DFT results

Within r2SCAN, an interstitial B atom in orthorhombic Ca3Pt3Ga in Cmcm is found to have an E_bind (single B interstitial) of -0.93 eV, a relaxation volume Ω_rel of an interstitial boron atom of 14.0 Å3 and a change in the cell's net magnetic moment due to a single boron interstitial of 0.00 μB.